CrTiO₄ (I4₁md), bands: r2scan, kelvin: 600
functional: r2SCAN+DMFT on the frontier bands at 600 K, paramagnetic
persistent local magnetic moment (frontier-band DMFT): 2 μB

BaAgSb (P6₃/mmc)
functional: r2SCAN+rVV10
avg. on-site spring constant k of Ba: 57 N/m
avg. on-site spring constant k of Ag: 58 N/m
avg. on-site spring constant k of Sb: 92 N/m

Bi-II
functional: r2SCAN+rVV10
electronic density of states N(EF) with SO coupling: 0.48 per eV per atom

Ba₁₂Ga₃O₄ (Im3̄)
functional: r2SCAN+rVV10
imaginary part of the interband dielectric function at 0.5 eV: 23
imaginary part of the interband dielectric function at 0.75 eV: 31
imaginary part of the interband dielectric function at 1 eV: 24
imaginary part of the interband dielectric function at 1.25 eV: 18
imaginary part of the interband dielectric function at 1.5 eV: 12
imaginary part of the interband dielectric function at 2 eV: 8.8

ScTaO₄ (P2/c), in the ScBiO₄ lattice
functional: r2SCAN
lowest zone-center optical phonon frequency (negative if imaginary): 93.63 cm-1
mean clamped-ion dielectric constant: 4.687
zero-frequency electronic refractive index (directional average): 2.165

Nb2IrPd (P4/mmm)
functional: r2SCAN
width of the energy range where the principal components of Re ε differ in sign: 0.00 eV
mean ε2 over 800–2500 nm (interband only, no Drude term): 34

La₂Ti₂O₅Se₂ (C2/m)
functional: r2SCAN
electron–LO-phonon coupling constant αe: 2.24
binding energy of the electron polaron: 137 meV
αh: 1.93
polaron binding energy Ep (holes): 117 meV
average energy of the polar longitudinal-optic modes: 60 meV

Hf2FeSi (Cmcm)
functional: r2SCAN
incompressibility: 147 GPa

Y₂ZrSb₃ (I4/mmm)
functional: r2SCAN+rVV10
C_abs/V of a small sphere in water (400–700 nm): 13 μm²/μm³
C_abs/V of a small sphere in water (700–1350 nm): 7.9 μm²/μm³

SrZrSiO5 (C2/c), holes
functional: r2SCAN+SOC
thermoelectric power at 600 K and a carrier density of 1e+18 cm⁻³: 772 μV K⁻¹
thermoelectric power at 600 K and a carrier density of 1e+19 cm⁻³: 574 μV K⁻¹
thermoelectric power at 600 K and a carrier density of 1e+20 cm⁻³: 376 μV K⁻¹
thermoelectric power at 600 K and a carrier density of 1e+21 cm⁻³: 177 μV K⁻¹

Ca₄RhCu₃ (Pmm2)
functional: r2SCAN
color coordinate L*: 80
a* (CIELAB colour): -2
CIELAB b*: 7
chroma C*: 8

Sc₂Zr₂CBi₂ (I4/mmm)
functional: r2SCAN
shear elastic modulus: 33.3 GPa
Young's modulus of elasticity: 88.1 GPa
lateral contraction ratio ν: 0.32
D_calc: 7.50 g/cm3
hydrostatic bulk modulus: 82.0 GPa
universal anisotropy factor AU: 1.4

BaAgSn2Se6 (C2/c), 119Sn Mössbauer spectrum
functional: r2SCAN+rVV10
Sn IS vs. CaSnO₃ or SnO₂: 1.68 mm/s
Sn quadrupole splitting: -1.30 mm/s
Sn-site Vzz: 15.5 ×10²¹ V/m²
tin electric field gradient (EFG) asymmetry parameter: 0.31

Nb₃Ag (Pm3̄n), (210) surface plane
functional: r2SCAN
γ_surf: 2.19 J m-2

3R-CuInO₂, native In interstitial
functional: r2SCAN with HSE06 band edges
remark: further charges may be stable
(2+/+) defect level above the top of the valence band: 0.47 eV
(2+/+) defect level below the bottom of the conduction band: 1.22 eV

PdSO₃ (P2₁/m), T/K = 300
functional: r2SCAN+rVV10
median group velocity of heat-carrying phonons along the direction of lowest thermal conductivity: 1.6 km s⁻¹
median relaxation time of heat-carrying phonons along the lowest-κ direction: 11 ps